First-principles data

Crystal	Theory	Remark	Result	expt.
PbHfO3/BaZrO3 on PbZrO3(001)	a dielectric-dependent hybrid+SOC	-	E<sub>v</sub>(PbHfO<sub>3</sub>) - E<sub>v</sub>(BaZrO<sub>3</sub>) 1.047 eV; theoretical band gap E<sub>g</sub> of PbHfO<sub>3</sub> 3.298 eV; theoretical band gap E<sub>g</sub> of BaZrO<sub>3</sub> 5.262 eV	-
GaN/In<sub>0.3125</sub>Al<sub>0.1875</sub>Ga<sub>0.5</sub>N heterojunction, coherently strained to (10−10)-oriented In<sub>0.25</sub>Ga<sub>0.75</sub>N	HSE06+SOC	this method failed a lab check: barrier for holes	E<sub>v</sub>(GaN) - E<sub>v</sub>(In<sub>0.3125</sub>Al<sub>0.1875</sub>Ga<sub>0.5</sub>N) 0.0140 eV	-
GaAs/Ge heterojunction, coherently strained to (110)-oriented Ge	HSE06+SOC	-	E<sub>v</sub>(GaAs) - E<sub>v</sub>(Ge) -0.582 eV; theoretical band gap E<sub>g</sub> of GaAs 1.31 eV; theoretical band gap E<sub>g</sub> of Ge 0.716 eV	the interface of Ge with GaAs: valence band offset = 0.5 eV (in size, film, (111) face, Ga-face (2x2) GaAs substrate, 13 A epitaxial Ge, XPS)
SrZrO<sub>3</sub>/KTaO<sub>3</sub> heterojunction, coherently strained to (001)-oriented KNbO<sub>3</sub>	a dielectric-dependent hybrid+SOC	-	E<sub>v</sub>(SrZrO<sub>3</sub>) - E<sub>v</sub>(KTaO<sub>3</sub>) -0.243 eV; theoretical band gap E<sub>g</sub> of SrZrO<sub>3</sub> 5.905 eV; theoretical band gap E<sub>g</sub> of KTaO<sub>3</sub> 3.755 eV	-